First-principles data

According to r²SCAN, CoRhZnGe (space group F-43m) has a volume of the conventional unit cell of 203.2 Å³ and a number of formula units Z of 4.
At the MACE-MPA-0 (machine-learned potential) level, cubic PdGeAs (space group #216) shows a cell volume of 226.7 Å³ and a number of atoms in the cell of 12.
According to r²SCAN, tetragonal ThGeSe (space group #139) has a unit cell volume of 290.9 Å³ and a number of atoms in the cell of 12.
According to GGA-PBEsol, Cd5S3Se2 (space group R3m) has a unit cell volume (hexagonal axes, 30 atoms) of 783.9 Å³.
At the r2SCAN+rVV10 level, cubic silver chromium sulfide AgCrS2 (space group #227) shows a unit cell volume (64 atoms) of 1091 Å³.
At the r2SCAN+U+rVV10 level, VOI2 (space group Imm2) shows a volume of the unit cell (8 atoms) of 204.2 Å³ and a volume per atom of 25.52 Å³.
According to r²SCAN, orthorhombic intermetallic CaY2Al2 (space group #65) has a unit cell volume (Z = 2) of 278.5 Å³.
According to MACE-MPA-0 (machine-learned potential), trigonal Ga3AlN3P (space group #156) has a unit cell volume (Z = 1) of 106.2 Å³.